Calculated properties

YGa5Al (P4/mmm) was studied in r2SCAN meta-GGA, where its energy above the convex hull equals 93 meV/atom, its cohesive energy (E_coh) equals 3.38 eV/atom, its density of states at the Fermi level equals 0.35 per eV per atom, its Sommerfeld constant without mass enhancement equals 5.81 mJ/(mol K²) and its volumetric mass density equals 5.69 g cm⁻³. Within r2SCAN meta-GGA, LaFeGaAl2 (P4/mmm) is found to have an energy above the convex hull of 162 meV/atom, a cohesive energy (E_coh) of 4.08 eV/atom, a density of states at the Fermi level of 0.24 per eV per atom, a Sommerfeld constant without mass enhancement of 2.75 mJ/(mol K²) and a volumetric mass density of 5.44 g cm⁻³.